DFT results

- FeAl5 [P-62m]: DFT-r2SCAN (remark: another spin order may be lower) net magnetic moment 0.80 μB/formula unit
- Ac2PS [R-3m]: DFT-r2SCAN magnetic moment 0.00 μB per formula unit
- CoP2 [Pa-3]: DFT-r2SCAN total spin moment 0.00 μB/formula unit
- Sr6HfO8 [Fm-3m]: DFT-HSE06 total magnetic moment 0.00 μB per formula unit
- HfZr4C5 [I4/m]: DFT-r2SCAN total magnetic moment 0.00 μB/formula unit
- Li2LaCu [Cmcm]: DFT-r2SCAN total spin moment 0.21 μB per formula unit
- Fe2N [P-31m]: DFT-r2SCAN total spin moment per formula unit 4.15 μB
- Ru4O3F9 [P1]: DFT-r2SCAN magnetic moment 0.00 μB per formula unit
- Ti3B2 [P4/mbm]: DFT-r2SCAN total spin moment per formula unit 0.00 μB
- GdAl3 [R-3m]: DFT-r2SCAN magnetic moment per formula unit 0.00 μB
- InSbTe3 [P21/m]: r2SCAN+rVV10 magnetic moment per formula unit 0.00 μB
- CoPt2Cu [C2/m]: HSE12 (remark: another spin order may be lower) total magnetic moment 2.79 μB/formula unit
- SiRu2O6 [P-31m]: DFT-HSE06 (remark: another spin order may be lower) magnetic moment 4.00 μB/formula unit
- Sr2MgCd [Fm-3m]: DFT-r2SCAN magnetic moment per formula unit 0.00 μB
- GeCu2O4 [Fddd]: DFT-r2SCAN net magnetic moment 0.00 μB/formula unit
- Cs5Bi2 [R-3m]: DFT-r2SCAN magnetic moment 0.00 μB per formula unit
- Ni2ZnNb2O8 [C2/c]: PBE+U magnetic moment 0.00 μB/formula unit
- Ca2MnIrO6 [P21/m]: r2SCAN+U total spin moment per formula unit 2.0 μB
- CeRu4P12 [Im-3]: optB86b-vdW total spin moment 0.00 μB/formula unit
- La3Al [Pm-3m]: r2SCAN+rVV10 net magnetic moment 0.00 μB per formula unit
- Zn2Ge3O8 [P63mc]: r2SCAN+U magnetic moment per formula unit 0.00 μB
- LiTlBr4 [I-4]: r2SCAN+rVV10 total magnetic moment 0.00 μB/formula unit
- Ca2Zr5O12 [P1]: DFT-r2SCAN magnetic moment 0.00 μB per formula unit
- KMnO2 [C2/m]: r2SCANh total spin moment per formula unit 0.00 μB